DFT results

formula  theory  remark  result
Sb₂Te₂Se(0001) (R3̄m) on top of GaSb(111)A (F4̄3m)  r²SCAN+rVV10  -  work of separation (WoS) 0.48 J/m2; d_min (film–substrate) 2.88 Å; dipole potential step across the interface 0.26 eV
RuO₂(100) (P4₂/mnm) on top of Ta₂C(011̄1) (P3̄m1), coincidence cell 3  r²SCAN+rVV10  -  work of separation (WoS) 4.43 J/m2; d_min (film–substrate) 1.96 Å; Φ(RuO₂) − Φ(Ta₂C) 1.21 eV
P-4m2 HgCdTe2(001) [zincblende (100)] on P-3m1 SrMg2Bi2(10-11)  r²SCAN+rVV10  -  work of separation (WoS) 0.49 J/m2; d_min (film–substrate) 2.85 Å
KLuS₂(0001) (R3̄m) on top of Al₂O₃(0001) (R3̄c)  r²SCAN+rVV10  -  work of separation (WoS) 0.760 J/m2; d_min (film–substrate) 2.47 Å; dipole potential step across the interface -2.65 eV
Nb₄AlC₃(0001) (P6₃/mmc) on top of Cu(111) (Fm3̄m)  r²SCAN+rVV10  -  work of separation (WoS) 4.16 J/m2; d_min (film–substrate) 2.52 Å; Φ(Nb₄AlC₃) − Φ(Cu) -0.285 eV
P6/mmm TaB2(10-12) on Fm-3m CaS(100)  r²SCAN+rVV10  this method failed a lab check: work of separation  work of separation (WoS) 1.30 J/m2
TiN(001)/wurtzite-type BeO(101̄0)  r²SCAN+rVV10  this method failed a lab check: a work of adhesion's change between two substrates  interfacial cleavage energy 0.74 J/m2; adhesion energy W_ad (capped at twice the metal's surface energy) 0.74 J/m2; contact angle 126 °
Zn(0001)/rhombohedral trifluoride-type AlF₃(011̄2)  r²SCAN+rVV10  this method failed a lab check: a work of adhesion's change between two substrates  interfacial cleavage energy 0.26 J/m2; adhesion energy W_ad (capped at twice the metal's surface energy) 0.26 J/m2; contact angle 124 °
CoAl(110) on IrO2(110) (rutile structure)  r²SCAN+rVV10  this method failed its lab check  interfacial cleavage energy 3.05 J/m2; adhesion energy W_ad (capped at twice the metal's surface energy) 3.05 J/m2; contact angle 82 °
Ag(001) on TiSi2(010) (C54 structure)  r²SCAN+rVV10  -  interfacial cleavage energy 1.97 J/m2; adhesion energy W_ad (capped at twice the metal's surface energy) 1.97 J/m2; contact angle 58 °; separation between the metal and substrate slabs 1.76 Å
FeSe₂(010) (Pnnm) on top of ZnSb₂O₆(101) (P4₂/mnm)  r²SCAN+rVV10  -  work of separation (WoS) 1.07 J/m2; d_min (film–substrate) 2.05 Å; dipole potential step across the interface -0.797 eV
TbTe(100) (Fm3̄m) on top of Pt₂Si(100) (I4/mmm)  r²SCAN+rVV10  -  work of separation (WoS) 2.19 J/m2; d_min (film–substrate) 2.68 Å; Φ(TbTe) − Φ(Pt₂Si) -2.15 eV
Pm-3m YZn(111) on I4/mmm Pa(101), fit 2  r²SCAN+rVV10  -  work of separation (WoS) 2.27 J/m2; d_min (film–substrate) 2.79 Å; Φ(YZn) − Φ(Pa) 0.100 eV
GaS(0001) (P6₃/mmc) on top of SmSI(0001) (R3̄m)  r²SCAN+rVV10  -  work of separation (WoS) 0.18 J/m2; d_min (film–substrate) 3.68 Å; dipole potential step across the interface 0.05 eV
CaGeN₂(100) (I4̄2d) on top of Sc₂S₃(001) (Fddd)  r²SCAN+rVV10  -  work of separation (WoS) 1.63 J/m2; d_min (film–substrate) 1.99 Å; dipole potential step across the interface -0.111 eV
Cr(110)/Ta-terminated TaN(101̄2) (tungsten carbide type)  r²SCAN+rVV10  -  interfacial cleavage energy 3.67 J/m2; adhesion energy W_ad (capped at twice the metal's surface energy) 3.67 J/m2; contact angle 80 °; separation between the metal and substrate slabs 2.15 Å
Al(111) (Fm3̄m) on top of BaF₂(111) (Fm3̄m), coincidence cell 2  r²SCAN+rVV10  this method failed a lab check: work of separation  work of separation (WoS) 0.475 J/m2
SrY₂O₄(100) (Pnma) on top of MgF₂(110) (P4₂/mnm)  r²SCAN+rVV10  -  work of separation (WoS) 0.51 J/m2; d_min (film–substrate) 1.95 Å; dipole potential step across the interface -1.45 eV
Pnma ZrGe(110) on Cmcm InI(111)  r²SCAN+rVV10  this method failed a lab check: work of separation  work of separation (WoS) 1.04 J/m2
Ag(001)/rhombohedral trifluoride-type AlF₃(112̄0)  r²SCAN+rVV10  this method failed a lab check: a work of adhesion's change between two substrates  interfacial cleavage energy 0.300 J/m2; adhesion energy W_ad (capped at twice the metal's surface energy) 0.296 J/m2; contact angle 140 °
WSe₂(0001) (P6₃/mmc) on top of Hf₂N₂S(0001) (P3̄m1)  r²SCAN+rVV10  -  work of separation (WoS) 0.377 J/m2; d_min (film–substrate) 3.23 Å; dipole potential step across the interface -0.159 eV
Mg(101̄0) (P6₃/mmc) on top of MgB₂(101̄1) (P6/mmm), coincidence cell 3  r²SCAN+rVV10  -  work of separation (WoS) 1.62 J/m2; d_min (film–substrate) 2.34 Å; Φ(Mg) − Φ(MgB₂) 0.0555 eV
BN(0001) (P6₃/mmc) on top of NiO(100) (Fm3̄m)  r²SCAN+rVV10  -  work of separation (WoS) 0.61 J/m2; d_min (film–substrate) 2.57 Å; dipole potential step across the interface -0.69 eV
Mg(0001) (P6₃/mmc) on top of ScPtSb(110) (F4̄3m)  r²SCAN+rVV10  this method failed a lab check: work of separation  work of separation (WoS) 1.60 J/m2
MoSe₂(0001) (P6₃/mmc) on top of SnF₄(001) (I4/mmm)  r²SCAN+rVV10  -  work of separation (WoS) 0.23 J/m2; d_min (film–substrate) 3.07 Å; dipole potential step across the interface -1.83 eV
SrZn₂As₂(101̄1) (P3̄m1) on top of NaBr(100) (Fm3̄m)  r²SCAN+rVV10  -  work of separation (WoS) 0.467 J/m2; d_min (film–substrate) 3.02 Å; dipole potential step across the interface 0.472 eV
P6422 TaSi2(10-10) on P21/c LaVO4(001)  r²SCAN+rVV10  this method failed a lab check: work of separation  work of separation (WoS) 1.63 J/m2
I4/mmm Y2BiO2(101) on P63/mmc Zr3Al3C5(0001)  r²SCAN+rVV10  -  work of separation (WoS) 1.52 J/m2; d_min (film–substrate) 1.83 Å; Φ(Y₂BiO₂) − Φ(Zr₃Al₃C₅) 0.89 eV
Pnma LaYO3(100) on Pnma LaScO3(001)  r²SCAN+rVV10  -  work of separation (WoS) 2.57 J/m2; d_min (film–substrate) 2.08 Å; dipole potential step across the interface 0.36 eV
TiNiSn(100) (F4̄3m) on top of NaBr(100) (Fm3̄m)  r²SCAN+rVV10  -  work of separation (WoS) 0.855 J/m2; d_min (film–substrate) 2.62 Å; dipole potential step across the interface 1.95 eV
ZnAl₂S₄(111) (Fd3̄m) on top of KTbS₂(0001) (R3̄m)  r²SCAN+rVV10  -  work of separation (WoS) 1.03 J/m2; d_min (film–substrate) 2.18 Å; dipole potential step across the interface 3.04 eV
BaTi₂O₅(101̄) (C2) on top of BaMgF₄(010) (Cmc2₁)  r²SCAN+rVV10  -  work of separation (WoS) 0.903 J/m2; d_min (film–substrate) 2.06 Å; dipole potential step across the interface 0.350 eV